r²SCAN predicts that CaBr3 (P-1) has a unit cell volume of 266.6 Å³ and a number of formula units Z of 2. SevenNet-0 (machine-learned potential) predicts that Pb2LiCuS2F2 (P-4m2) has a unit cell volume (Z = 1) of 138.2 Å³. HSE12+SOC gives BaIrNiCu (R3m) a unit cell volume (hexagonal axes, 12 atoms) of 250.3 Å³. rev-vdW-DF2 gives inverse Heusler Fe2CoSi (F-43m) a unit cell volume (16 atoms) of 173.1 Å³ and a volume per atom of 10.82 Å³. HSE06 gives BaSrCaWO6 (I-4) a unit cell volume (Z = 2) of 286.2 Å³. HISS gives C4H14F2CoN2O6 (P21/c) a unit cell volume of 493.8 Å³ and a number of atoms in the cell of 58. r²SCAN+rVV10 gives AgAuF6 (P42/mcm) a unit cell volume of 208.5 Å³ and a number of atoms in the cell of 16. PBE+rVV10L gives NiGe (Pm-3m) a unit cell volume (2 atoms) of 26.01 Å³. r²SCAN predicts that GdGaF6 (R-3) has a unit cell volume (hexagonal axes, Z = 3) of 363.6 Å³ and a volume per atom of 15.15 Å³. r²SCAN gives Ba2BiAlO6 (R-3m) a unit cell volume (hexagonal axes) of 855.0 Å³ and a number of atoms in the cell of 60. r²SCAN+D3(BJ) predicts that HfTiTe6 (P1) has a unit cell volume of 674.6 Å³ and a number of formula units Z of 3. PBE gives TcN (P42/mmc) a unit cell volume (4 atoms) of 44.64 Å³ and a volume per atom of 11.16 Å³. r²SCAN+rVV10 gives Au2SbSe3 (Pbcm) a unit cell volume (48 atoms) of 1292 Å³ and a volume per atom of 26.91 Å³. r²SCAN+rVV10 predicts that CaTi2In4 (I4/mmm) has a unit cell volume (Z = 2) of 305.7 Å³. PBEsol gives ScGaN2 (P4/mmm) a unit cell volume (4 atoms) of 41.70 Å³. MACE-MPA-0 (machine-learned potential) gives TaVN2 (P-3m1) a unit cell volume (Z = 1) of 39.83 Å³.